Calculated properties

Calculations on intermetallic Ti3IrCuIn3 (#174) with HSE yield a volume of the unit cell (Z = 1) of 140.4 Å³ and a volume per atom of 17.55 Å³.